1. NaLaTl2I6 (R3, rhombohedral): HSE cell volume V (hexagonal axes) 1399 Å³, number of atoms in the cell 30
2. CaC2-type lutetium dicarbide (I4/mmm, tetragonal): BEEF-vdW cell volume V 78.36 Å³, number of formula units Z 2, volume per atom 13.06 Å³
3. Cs2Ag2TiTe4 (P4_2/mcm, tetragonal): PET-OMat-S+D3(BJ) (machine-learned potential) unit cell volume 620.7 Å³, number of formula units Z 2
4. Cs4I3Cl (P4/mmm, tetragonal): r2SCAN+rVV10 unit cell volume 348.9 Å³, number of atoms in the cell 8
5. CoNi2Fe (P4/mmm): GGA-PBE cell volume V 44.38 Å³, number of atoms in the cell 4
6. CuPdNi2Ge2 (P4mm, tetragonal): r2SCAN+rVV10 unit cell volume (6 atoms) 79.32 Å³
7. K2Mo3Te4 (Pm-3m, cubic): r²SCAN volume of the unit cell (Z = 2) 579.1 Å³
8. strontium lanthanum gallate (Cmcm, orthorhombic): r²SCAN volume of the unit cell (28 atoms) 373.2 Å³
9. NaHF2 (Pnnm): GGA-PBEsol unit cell volume 90.03 Å³, number of formula units Z 2, volume per atom 11.25 Å³
10. silver(I) sulfide (Pn-3m, cubic): GGA-PBEsol (remark: doubtful) conventional cell volume 151.1 Å³, number of formula units Z 2, volume per atom 25.18 Å³
11. Pd2Ni6N (Fm-3m): r²SCAN unit-cell volume 395.6 Å³, number of formula units Z 4
12. antifluorite dipotassium selenide (Fm-3m, cubic): optB86b-vdW unit cell volume (12 atoms) 444.7 Å³
13. Li4AsVO6 (C2): PET-OMat-S (machine-learned potential) unit cell volume 216.1 Å³, number of atoms in the cell 24
14. Cd2Hg3S2Te3 (R3m, rhombohedral): SevenNet-0 (machine-learned potential) cell volume V (hexagonal axes) 973.0 Å³, number of atoms in the cell 30
15. K2LiOs2O6 (R-3): SevenNet-l3i5 (machine-learned potential) cell volume (hexagonal axes) 465.8 Å³, number of atoms in the cell 33
16. calcium titanium trioxide (R-3, rhombohedral): r²SCAN unit cell volume (hexagonal axes, Z = 6) 363.0 Å³
17. TlAlSBr2 (P212121): r2SCAN+rVV10 unit cell volume 592.6 Å³, number of atoms in the cell 20, volume per atom 29.63 Å³
18. PtAu (R-3m, rhombohedral): r²SCAN unit cell volume (hexagonal axes, Z = 3) 97.83 Å³
19. Bi2P2S3 (R-3m, rhombohedral): optB86b-vdW unit-cell volume (hexagonal axes) 483.8 Å³, number of atoms in the cell 21
20. GST-124 (R3m, rhombohedral): r2SCAN+rVV10+SOC volume of the conventional unit cell (hexagonal axes, Z = 3) 662.7 Å³
21. galena (lead sulphide) (Fm-3m, cubic): LDA cell volume (8 atoms) 195.9 Å³
22. KYb(C2O4)2·4H2O (C2/c, monoclinic): r2SCAN+rVV10 unit cell volume (Z = 4) 1098 Å³
23. In3BN4 (P3m1, trigonal): WC unit cell volume (8 atoms) 105.7 Å³
24. Mg4AlPS4 (I-4, tetragonal): r²SCAN conventional cell volume (20 atoms) 449.2 Å³
25. KCs2P (Fm-3m, cubic): HSE volume of the conventional unit cell 629.0 Å³, number of atoms in the cell 16
26. Ag2CdV2O7 (P-421m): PBE+U cell volume V 408.2 Å³, number of formula units Z 2, volume per atom 17.01 Å³
27. Cr2CoP3 (Pm, monoclinic): r²SCAN unit cell volume 297.4 Å³, number of atoms in the cell 24
28. melilite-type dicalcium magnesium disilicate: r²SCAN unit cell volume (Z = 2) 304.8 Å³
29. GdNiSi2 (Cmcm, orthorhombic): r²SCAN unit cell volume (Z = 4) 262.1 Å³
30. magnesium monoxide (Pm-3m, cubic): rigid-ion Morse (force field) unit cell volume (2 atoms) 17.96 Å³
31. AgAu3Hg4S4 (P-1, triclinic): r²SCAN unit cell volume (Z = 1) 297.5 Å³, volume per atom 24.79 Å³
32. Lu3Si3B2H (P-62m): r²SCAN conventional cell volume 133.3 Å³, number of formula units Z 1, volume per atom 14.81 Å³